Simulation summary

formula; symmetry; functional; computed band gap [eV]
hexagonal Ti₃AsN₂; P6₃/mmc, No. 194; HSE06; 0.00